[HSE06 + SOC] SbSe (Imm2), holes: Seebeck coefficient at 600 K and a carrier concentration of 1e+18 cm⁻³ = 28 uV/K, Seebeck coefficient at 600 K and a carrier concentration of 1e+19 cm⁻³ = 74 uV/K, Seebeck coefficient at 600 K and a carrier concentration of 1e+20 cm⁻³ = 126 uV/K, Seebeck coefficient at 600 K and a carrier concentration of 1e+21 cm⁻³ = 64 uV/K
[r²SCAN + SOC] InAlAs2 (R3m), holes: Seebeck coefficient at 600 K and a carrier concentration of 1e+18 cm⁻³ = 531 uV/K, Seebeck coefficient at 600 K and a carrier concentration of 1e+19 cm⁻³ = 340 uV/K, Seebeck coefficient at 600 K and a carrier concentration of 1e+20 cm⁻³ = 182 uV/K, Seebeck coefficient at 600 K and a carrier concentration of 1e+21 cm⁻³ = 72 uV/K
[r²SCAN + SOC] thallium indium disulfide (R-3m), electron carriers (remark: The undoped crystal's own electrons and holes change the coefficient by 10 μV/K or more up to 10¹⁸ per cm³ at 900 K, and the second set's often at heavier doping and lower temperature too. Those values hang on the gap, and on giving electrons and holes the same relaxation time. r2SCAN usually makes a gap too narrow. HSE06 gives these bands a gap of 1.21 eV): Seebeck coefficient at 600 K and a carrier concentration of 1e+18 cm⁻³ = -581 uV/K, Seebeck coefficient at 600 K and a carrier concentration of 1e+19 cm⁻³ = -385 uV/K, Seebeck coefficient at 600 K and a carrier concentration of 1e+20 cm⁻³ = -201 uV/K, Seebeck coefficient at 600 K and a carrier concentration of 1e+21 cm⁻³ = -63 uV/K
[HSE06 + SOC] ordered Mg0.8Zn0.2Se (R3m), holes: Seebeck coefficient at 600 K and a carrier concentration of 1e+18 cm⁻³ = 571 uV/K, Seebeck coefficient at 600 K and a carrier concentration of 1e+19 cm⁻³ = 375 uV/K, Seebeck coefficient at 600 K and a carrier concentration of 1e+20 cm⁻³ = 197 uV/K, Seebeck coefficient at 600 K and a carrier concentration of 1e+21 cm⁻³ = 87 uV/K
[r²SCAN + SOC] CdSnSbP (I2_12_12_1), holes (remark: The undoped crystal's own electrons and holes change the coefficient by 10 μV/K or more up to 10¹⁸ per cm³ at 300 K, up to 10¹⁹ at 600 K and up to 10²⁰ at 900 K, and the second set's often at heavier doping and lower temperature too. Those values, of which some even have their sign reversed, hang on the gap, and on giving electrons and holes the same relaxation time. r2SCAN usually makes a gap too narrow. HSE06 gives these bands a gap of 0.28 eV): Seebeck coefficient at 600 K and a carrier concentration of 1e+18 cm⁻³ = -38 uV/K, Seebeck coefficient at 600 K and a carrier concentration of 1e+19 cm⁻³ = 173 uV/K, Seebeck coefficient at 600 K and a carrier concentration of 1e+20 cm⁻³ = 163 uV/K, Seebeck coefficient at 600 K and a carrier concentration of 1e+21 cm⁻³ = 72 uV/K
[HSE06 + SOC] tricalcium disilicate (Ima2), holes (remark: The holes are so heavy that they may hop rather than move in bands, which the calculation assumes): Seebeck coefficient at 600 K and a carrier concentration of 1e+18 cm⁻³ = 804 uV/K, Seebeck coefficient at 600 K and a carrier concentration of 1e+19 cm⁻³ = 605 uV/K, Seebeck coefficient at 600 K and a carrier concentration of 1e+20 cm⁻³ = 407 uV/K, Seebeck coefficient at 600 K and a carrier concentration of 1e+21 cm⁻³ = 211 uV/K
[HSE06 + SOC] KLiSi2O5 (P21), holes (remark: The holes are so heavy that they may hop rather than move in bands, which the calculation assumes): Seebeck coefficient at 600 K and a carrier concentration of 1e+18 cm⁻³ = 843 uV/K, Seebeck coefficient at 600 K and a carrier concentration of 1e+19 cm⁻³ = 644 uV/K, Seebeck coefficient at 600 K and a carrier concentration of 1e+20 cm⁻³ = 446 uV/K, Seebeck coefficient at 600 K and a carrier concentration of 1e+21 cm⁻³ = 245 uV/K
[r²SCAN + SOC] SbAs3Se6 (P2_1/m), electron carriers (remark: The undoped crystal's own electrons and holes change the coefficient by 10 μV/K or more up to 10¹⁸ per cm³ at 600 K and up to 10¹⁹ at 900 K, and the second set's often at heavier doping and lower temperature too. Those values hang on the gap, and on giving electrons and holes the same relaxation time. r2SCAN usually makes a gap too narrow. HSE06 gives these bands a gap of 0.91 eV): Seebeck coefficient at 600 K and a carrier concentration of 1e+18 cm⁻³ = -483 uV/K, Seebeck coefficient at 600 K and a carrier concentration of 1e+19 cm⁻³ = -305 uV/K, Seebeck coefficient at 600 K and a carrier concentration of 1e+20 cm⁻³ = -122 uV/K, Seebeck coefficient at 600 K and a carrier concentration of 1e+21 cm⁻³ = -42 uV/K
[r²SCAN + SOC] Te2Se (R3m), electron carriers (remark: The undoped crystal's own electrons and holes change the coefficient by 10 μV/K or more up to 10¹⁹ per cm³ at 600 K and up to 10²⁰ at 900 K, and the second set's often at heavier doping and lower temperature too. Those values hang on the gap, and on giving electrons and holes the same relaxation time. r2SCAN usually makes a gap too narrow. HSE06 gives these bands a gap of 0.41 eV): Seebeck coefficient at 600 K and a carrier concentration of 1e+18 cm⁻³ = -109 uV/K, Seebeck coefficient at 600 K and a carrier concentration of 1e+19 cm⁻³ = -269 uV/K, Seebeck coefficient at 600 K and a carrier concentration of 1e+20 cm⁻³ = -173 uV/K, Seebeck coefficient at 600 K and a carrier concentration of 1e+21 cm⁻³ = -51 uV/K
[HSE06 + SOC] BaAg2GeSeS3 (P1), holes: Seebeck coefficient at 600 K and a carrier concentration of 1e+18 cm⁻³ = 480 uV/K, Seebeck coefficient at 600 K and a carrier concentration of 1e+19 cm⁻³ = 285 uV/K, Seebeck coefficient at 600 K and a carrier concentration of 1e+20 cm⁻³ = 116 uV/K
[HSE06 + SOC] BaInAsO (Pmc2_1), holes: Seebeck coefficient at 600 K and a carrier concentration of 1e+18 cm⁻³ = 593 uV/K, Seebeck coefficient at 600 K and a carrier concentration of 1e+19 cm⁻³ = 395 uV/K, Seebeck coefficient at 600 K and a carrier concentration of 1e+20 cm⁻³ = 206 uV/K, Seebeck coefficient at 600 K and a carrier concentration of 1e+21 cm⁻³ = 58 uV/K
[HSE06 + SOC] Nb-Ru-Sn compound Nb2Ru3Sn2 (R3m), electron carriers: Seebeck coefficient at 600 K and a carrier concentration of 1e+18 cm⁻³ = -529 uV/K, Seebeck coefficient at 600 K and a carrier concentration of 1e+19 cm⁻³ = -339 uV/K, Seebeck coefficient at 600 K and a carrier concentration of 1e+20 cm⁻³ = -157 uV/K, Seebeck coefficient at 600 K and a carrier concentration of 1e+21 cm⁻³ = -40 uV/K
[HSE06 + SOC] Cu2GaAlO4 (P-3m1), holes: Seebeck coefficient at 600 K and a carrier concentration of 1e+18 cm⁻³ = 874 uV/K, Seebeck coefficient at 600 K and a carrier concentration of 1e+19 cm⁻³ = 675 uV/K, Seebeck coefficient at 600 K and a carrier concentration of 1e+20 cm⁻³ = 477 uV/K, Seebeck coefficient at 600 K and a carrier concentration of 1e+21 cm⁻³ = 275 uV/K
[HSE06 + SOC] LaSb3O9 (Cmcm), holes: Seebeck coefficient at 600 K and a carrier concentration of 1e+18 cm⁻³ = 701 uV/K, Seebeck coefficient at 600 K and a carrier concentration of 1e+19 cm⁻³ = 502 uV/K, Seebeck coefficient at 600 K and a carrier concentration of 1e+20 cm⁻³ = 304 uV/K, Seebeck coefficient at 600 K and a carrier concentration of 1e+21 cm⁻³ = 113 uV/K
[r²SCAN + SOC] ordered HgTe0.75S0.25 (P-4m2), holes (remark: The undoped crystal's own electrons and holes change the coefficient by 10 μV/K or more up to 10¹⁹ per cm³ at 300 K, up to 10²⁰ at 600 K and up to 10²⁰ at 900 K, and the second set's often at heavier doping and lower temperature too. Those values, of which some even have their sign reversed, hang on the gap, and on giving electrons and holes the same relaxation time. r2SCAN usually makes a gap too narrow): Seebeck coefficient at 600 K and a carrier concentration of 1e+18 cm⁻³ = -52 uV/K, Seebeck coefficient at 600 K and a carrier concentration of 1e+19 cm⁻³ = 10 uV/K, Seebeck coefficient at 600 K and a carrier concentration of 1e+20 cm⁻³ = 146 uV/K, Seebeck coefficient at 600 K and a carrier concentration of 1e+21 cm⁻³ = 59 uV/K
[HSE06 + SOC] CaBi6O4(PO4)4 (P-1), holes (remark: The holes are so heavy that they may hop rather than move in bands, which the calculation assumes): Seebeck coefficient at 600 K and a carrier concentration of 1e+18 cm⁻³ = 778 uV/K, Seebeck coefficient at 600 K and a carrier concentration of 1e+19 cm⁻³ = 579 uV/K, Seebeck coefficient at 600 K and a carrier concentration of 1e+20 cm⁻³ = 381 uV/K, Seebeck coefficient at 600 K and a carrier concentration of 1e+21 cm⁻³ = 183 uV/K
[HSE06 + SOC] yttrium magnesium zirconium oxide (Y2MgZrO6) (P2_1/c), holes: Seebeck coefficient at 600 K and a carrier concentration of 1e+18 cm⁻³ = 755 uV/K, Seebeck coefficient at 600 K and a carrier concentration of 1e+19 cm⁻³ = 557 uV/K, Seebeck coefficient at 600 K and a carrier concentration of 1e+20 cm⁻³ = 361 uV/K, Seebeck coefficient at 600 K and a carrier concentration of 1e+21 cm⁻³ = 178 uV/K
[r²SCAN + SOC] GeNb2O6 (Cc), holes: Seebeck coefficient at 600 K and a carrier concentration of 1e+18 cm⁻³ = 702 uV/K, Seebeck coefficient at 600 K and a carrier concentration of 1e+19 cm⁻³ = 504 uV/K, Seebeck coefficient at 600 K and a carrier concentration of 1e+20 cm⁻³ = 307 uV/K, Seebeck coefficient at 600 K and a carrier concentration of 1e+21 cm⁻³ = 121 uV/K
[HSE06 + SOC] Na-Hg-Pb compound Na2HgPb (F-43m), holes: Seebeck coefficient at 600 K and a carrier concentration of 1e+18 cm⁻³ = -47 uV/K, Seebeck coefficient at 600 K and a carrier concentration of 1e+19 cm⁻³ = -47 uV/K, Seebeck coefficient at 600 K and a carrier concentration of 1e+20 cm⁻³ = -42 uV/K, Seebeck coefficient at 600 K and a carrier concentration of 1e+21 cm⁻³ = 24 uV/K
[HSE06 + SOC] HgCdS2 (P3m1), holes: Seebeck coefficient at 600 K and a carrier concentration of 1e+18 cm⁻³ = 645 uV/K, Seebeck coefficient at 600 K and a carrier concentration of 1e+19 cm⁻³ = 447 uV/K, Seebeck coefficient at 600 K and a carrier concentration of 1e+20 cm⁻³ = 255 uV/K, Seebeck coefficient at 600 K and a carrier concentration of 1e+21 cm⁻³ = 105 uV/K
[r²SCAN + SOC] La2Ru3Ge5 (Ibam), electrons (remark: The undoped crystal's own electrons and holes change the coefficient by 10 μV/K or more up to 10²¹ per cm³ at 300 K, up to 10²¹ at 600 K and up to 10²¹ at 900 K, and the second set's often at heavier doping and lower temperature too. Those values, of which some even have their sign reversed, hang on the overlap, and on giving electrons and holes the same relaxation time. HSE06 gives these bands no gap): Seebeck coefficient at 600 K and a carrier concentration of 1e+18 cm⁻³ = 5 uV/K, Seebeck coefficient at 600 K and a carrier concentration of 1e+19 cm⁻³ = 4 uV/K, Seebeck coefficient at 600 K and a carrier concentration of 1e+20 cm⁻³ = 1 uV/K, Seebeck coefficient at 600 K and a carrier concentration of 1e+21 cm⁻³ = -24 uV/K
[r²SCAN + SOC] thortveitite-type cadmium pyrovanadate, electron carriers: Seebeck coefficient at 600 K and a carrier concentration of 1e+18 cm⁻³ = -732 uV/K, Seebeck coefficient at 600 K and a carrier concentration of 1e+19 cm⁻³ = -534 uV/K, Seebeck coefficient at 600 K and a carrier concentration of 1e+20 cm⁻³ = -338 uV/K, Seebeck coefficient at 600 K and a carrier concentration of 1e+21 cm⁻³ = -159 uV/K
[HSE06 + SOC] strontium yttrium copper selenide (SrYCuSe3) (Cmcm), electron carriers: Seebeck coefficient at 600 K and a carrier concentration of 1e+18 cm⁻³ = -522 uV/K, Seebeck coefficient at 600 K and a carrier concentration of 1e+19 cm⁻³ = -325 uV/K, Seebeck coefficient at 600 K and a carrier concentration of 1e+20 cm⁻³ = -145 uV/K
[HSE06 + SOC] barium platinum zirconium oxide (Ba3Pt2ZrO9) (P6_3/mmc), holes: Seebeck coefficient at 600 K and a carrier concentration of 1e+18 cm⁻³ = 770 uV/K, Seebeck coefficient at 600 K and a carrier concentration of 1e+19 cm⁻³ = 571 uV/K, Seebeck coefficient at 600 K and a carrier concentration of 1e+20 cm⁻³ = 373 uV/K, Seebeck coefficient at 600 K and a carrier concentration of 1e+21 cm⁻³ = 178 uV/K
[HSE06 + SOC] brannerite-type zinc metavanadate, holes: Seebeck coefficient at 600 K and a carrier concentration of 1e+18 cm⁻³ = 713 uV/K, Seebeck coefficient at 600 K and a carrier concentration of 1e+19 cm⁻³ = 515 uV/K, Seebeck coefficient at 600 K and a carrier concentration of 1e+20 cm⁻³ = 319 uV/K, Seebeck coefficient at 600 K and a carrier concentration of 1e+21 cm⁻³ = 139 uV/K
[HSE06 + SOC] ZnInAsTe (R3m), electron carriers: Seebeck coefficient at 600 K and a carrier concentration of 1e+18 cm⁻³ = -248 uV/K, Seebeck coefficient at 600 K and a carrier concentration of 1e+19 cm⁻³ = -98 uV/K
[r²SCAN + SOC] Ag2HgGeTe2Se2 (Fmm2), electron carriers (remark: The undoped crystal's own electrons and holes change the coefficient by 10 μV/K or more up to 10¹⁹ per cm³ at 300 K, up to 10¹⁹ at 600 K and up to 10²⁰ at 900 K, and the second set's often at heavier doping and lower temperature too. Those values hang on the overlap, and on giving electrons and holes the same relaxation time. r2SCAN can close a real gap. HSE06 gives these bands a gap of 0.20 eV): Seebeck coefficient at 600 K and a carrier concentration of 1e+18 cm⁻³ = -49 uV/K, Seebeck coefficient at 600 K and a carrier concentration of 1e+19 cm⁻³ = -83 uV/K, Seebeck coefficient at 600 K and a carrier concentration of 1e+20 cm⁻³ = -95 uV/K
[r²SCAN + SOC] PbReO4Cl (Pmn2_1), electron carriers: Seebeck coefficient at 600 K and a carrier concentration of 1e+18 cm⁻³ = -759 uV/K, Seebeck coefficient at 600 K and a carrier concentration of 1e+19 cm⁻³ = -561 uV/K, Seebeck coefficient at 600 K and a carrier concentration of 1e+20 cm⁻³ = -362 uV/K, Seebeck coefficient at 600 K and a carrier concentration of 1e+21 cm⁻³ = -163 uV/K
[HSE06 + SOC] barium zinc oxide (Ba2ZnO3) (C2/c), holes (remark: The holes are so heavy that they may hop rather than move in bands, which the calculation assumes): Seebeck coefficient at 600 K and a carrier concentration of 1e+18 cm⁻³ = 833 uV/K, Seebeck coefficient at 600 K and a carrier concentration of 1e+19 cm⁻³ = 634 uV/K, Seebeck coefficient at 600 K and a carrier concentration of 1e+20 cm⁻³ = 436 uV/K, Seebeck coefficient at 600 K and a carrier concentration of 1e+21 cm⁻³ = 241 uV/K
[r²SCAN + SOC] zirconium disulfide (R-3m), electron carriers (remark: The undoped crystal's own electrons and holes change the coefficient by 10 μV/K or more up to 10¹⁸ per cm³ at 900 K, and the second set's often at heavier doping and lower temperature too. Those values hang on the gap, and on giving electrons and holes the same relaxation time. r2SCAN usually makes a gap too narrow. HSE06 gives these bands a gap of 1.58 eV): Seebeck coefficient at 600 K and a carrier concentration of 1e+18 cm⁻³ = -637 uV/K, Seebeck coefficient at 600 K and a carrier concentration of 1e+19 cm⁻³ = -440 uV/K, Seebeck coefficient at 600 K and a carrier concentration of 1e+20 cm⁻³ = -247 uV/K, Seebeck coefficient at 600 K and a carrier concentration of 1e+21 cm⁻³ = -93 uV/K
[HSE06 + SOC] PbFCl-type calcium hydride bromide, holes: Seebeck coefficient at 600 K and a carrier concentration of 1e+18 cm⁻³ = 690 uV/K, Seebeck coefficient at 600 K and a carrier concentration of 1e+19 cm⁻³ = 493 uV/K, Seebeck coefficient at 600 K and a carrier concentration of 1e+20 cm⁻³ = 304 uV/K, Seebeck coefficient at 600 K and a carrier concentration of 1e+21 cm⁻³ = 166 uV/K
[HSE06 + SOC] X2 phase yttrium orthosilicate, holes: Seebeck coefficient at 600 K and a carrier concentration of 1e+18 cm⁻³ = 754 uV/K, Seebeck coefficient at 600 K and a carrier concentration of 1e+19 cm⁻³ = 556 uV/K, Seebeck coefficient at 600 K and a carrier concentration of 1e+20 cm⁻³ = 357 uV/K, Seebeck coefficient at 600 K and a carrier concentration of 1e+21 cm⁻³ = 152 uV/K